DFT results

Q: What does r2SCAN give for AlCuPd in Cmcm, #63?
A: The distance to the convex hull is 42 meV/atom, the E_coh per atom is 4.44 eV per atom, the electronic DOS g(E_F) is 0.22 per eV per atom, the γ_band is 1.56 mJ/(mol K²) and the crystal density is 8.19 g/cm³.

Task: estimate the r2SCAN result for Ti10CSb6 in P-31m, #162.
Answer: distance to the convex hull 0.0 meV/atom, E_coh per atom 4.75 eV per atom, electronic DOS g(E_F) 0.56 per eV per atom, γ_band 22.3 mJ/(mol K²), crystal density 6.77 g/cm³ and formation energy E_f calculated with spin–orbit coupling (SOC) -0.648 eV per atom

Task: estimate the r2SCAN result for Zn2PdSr2 in C2/m, #12.
Answer: distance to the convex hull 8 meV/atom, E_coh per atom 2.55 eV per atom, electronic DOS g(E_F) 0.59 per eV per atom, γ_band 6.95 mJ/(mol K²) and crystal density 5.24 g/cm³

Q: What does r2SCAN+rVV10 give for PtLa2Se in R-3m, #166?
A: The distance to the convex hull is 59 meV/atom, the E_coh per atom is 6.02 eV per atom, the electronic DOS g(E_F) is 0.47 per eV per atom, the γ_band is 4.40 mJ/(mol K²), the crystal density is 8.12 g/cm³ and the formation energy E_f calculated with spin–orbit coupling (SOC) is -1.682 eV per atom.

Q: What does r2SCAN+rVV10 give for RhPd2Te6 in C2/m, #12?
A: The distance to the convex hull is 20 meV/atom, the E_coh per atom is 3.68 eV per atom, the electronic DOS g(E_F) is 0.40 per eV per atom, the γ_band is 8.46 mJ/(mol K²), the crystal density is 8.13 g/cm³ and the formation energy E_f calculated with spin–orbit coupling (SOC) is -0.369 eV per atom.

Q: What does r2SCAN give for CaCrRuP2 in I-4m2?
A: The distance to the convex hull is 9 meV/atom, the E_coh per atom is 4.62 eV per atom, the electronic DOS g(E_F) is 0.27 per eV per atom, the γ_band is 3.20 mJ/(mol K²) and the crystal density is 5.30 g/cm³.

Task: estimate the r2SCAN+rVV10 result for PtTa2Te6 in C2/m, #12.
Answer: distance to the convex hull 47 meV/atom, E_coh per atom 4.58 eV per atom, electronic DOS g(E_F) 0.23 per eV per atom, γ_band 4.77 mJ/(mol K²), crystal density 8.88 g/cm³ and formation energy E_f calculated with spin–orbit coupling (SOC) -0.364 eV per atom

Q: What does r2SCAN give for Ga3ZnCa2 in Fmmm, #69?
A: The distance to the convex hull is 19 meV/atom, the E_coh per atom is 2.89 eV per atom, the electronic DOS g(E_F) is 0.33 per eV per atom, the γ_band is 4.68 mJ/(mol K²) and the crystal density is 4.58 g/cm³.